Calculated properties

Compound; Symmetry; System; Functional; Remark; Result
tetragonal NiRhTeO6; P4_2nm; element: Rh; PBEsol+U+V (U and V by linear response); -; maximum local magnetic moment (PBEsol+U+V) 1.71 μ_B
C54 RuAl2(001) covered by cubic InSb(111)A; -; -; r2SCAN+rVV10; -; "work of interfacial separation 1.91 J/m2; shortest film–substrate distance 2.62 Å"
monoclinic La5B2N6; C2/m; -; r2SCAN meta-GGA; metallic, and in good metals electrons carry most of the heat; "κ_e (Wiedemann–Franz, 300 K) 13 W/m·K; B/G 1.87; longitudinal sound velocity 5.94 km s⁻¹; sound velocity v_T (shear mode) 3.32 km s⁻¹; average elastic wave velocity v_m 3.69 km s⁻¹; Debye temperature 440 K; lower limit of lattice thermal conductivity 1.1 W/m·K"
tetragonal AlInAs2(100) [zincblende (110)]/orthorhombic InS(010); -; -; r2SCAN+rVV10 with HSE06 band edges; -; "valence-band offset (film minus the substrate) 0.47 eV; conduction-band offset (film minus the substrate) -0.02 eV"